MgSnSiO5 (C2/c) by DFT-r2SCAN => hole effective mass m_h* at 13° to the [101] axis 1.5 m_0, hole effective mass along the b axis 3.6 m_0, hole effective mass m_h* at 7° to the [10−1] axis 4.8 m_0
CaO4SiSr (P2_1/m) by DFT-r2SCAN => hole effective mass along the b axis 1.7 m_0, m_h* along [101] 3.2 m_0
Na2BiNpO6 (sodium bismuth neptunium oxide) (P2_1/c) by DFT-r2SCAN => hole effective mass along the b axis 1.1 m_0, hole effective mass m_h* at 27° to the [101] axis 1.3 m_0, hole effective mass m_h* at 9° to the [10−1] axis 3.6 m_0
Tl2InP2S7 (C2/m) by r2SCAN+rVV10 => hole effective mass along the b axis 1.9 m_0, hole effective mass at 3° from the a axis 2.6 m_0, hole mass 3° off the ab-plane normal 3.4 m_0
C26H28CdN4O8 (P-1) by r2SCAN+rVV10 => hole effective mass at 7° from the a axis 4.6 m_0, hole eff. mass (7° from c) 15 m_0
CuMnInSe3 (copper manganese indium selenide) (Cm) by r2SCAN+rVV10 => hole effective mass along the b axis 0.35 m_0, hole mass parallel to the c-axis 2.5 m_0
HNpS (P-6m2) by DFT-r2SCAN => valence-band hole effective mass within the ab plane 5.2 m_0, hole mass parallel to the c-axis 0.37 m_0
Al2AmCmO6 (Imm2) by DFT-r2SCAN => hole mass parallel to the c-axis 1.5 m_0, hole effective mass along the b axis 3.6 m_0, hole effective mass along the a axis 5.5 m_0
BaF6Ge (R-3m) by DFT-r2SCAN => valence-band hole effective mass within the ab plane 5.3 m_0, hole mass parallel to the c-axis 3.9 m_0
NdSiBO5 (P31) by DFT-r2SCAN => hole mass parallel to the c-axis 0.90 m_0
GeHoI2Y (P3m1) by r2SCAN+rVV10 => valence-band hole effective mass within the ab plane 0.64 m_0, hole mass parallel to the c-axis 9.4 m_0
C8H4F4N2O4 (C2/c) by r2SCAN+rVV10 => hole mass parallel to the c-axis 2.7 m_0, hole effective mass along the b axis 49 m_0
NaMnIn2Cl5 (sodium manganese indium chloride) (Cmc2_1) by r2SCAN+U+rVV10 => hole effective mass along the a axis 1.2 m_0, hole mass parallel to the c-axis 1.3 m_0, hole effective mass along the b axis 6.5 m_0
Cl2O2U (Pnma) by DFT-r2SCAN => hole effective mass along the b axis 0.52 m_0, hole mass parallel to the c-axis 3.8 m_0, hole effective mass along the a axis 6.7 m_0
Rb3DyHo2S6 (C2/m) by r2SCAN+rVV10 => hole effective mass along the b axis 0.64 m_0, hole effective mass along the a axis 0.64 m_0, m_h* (⊥ ab plane) 4.5 m_0
Fr2OsBrClF4 (Fmm2) by DFT-r2SCAN => hole mass parallel to the c-axis 9.3 m_0, hole effective mass along the b axis 13 m_0, hole effective mass along the a axis 19 m_0